First-principles data

Y₆P₂Te₃Se (space group C2/m, #12)
functional: r2SCAN+rVV10
wavelength (dip in reflectance): 630 nm
reflectance (dip in reflectance): 22 %

YIrAs (space group I4₁md, #109)
functional: DFT (r2SCAN)
wavelength (dip in reflectance): 610 nm
reflectance (dip in reflectance): 45 %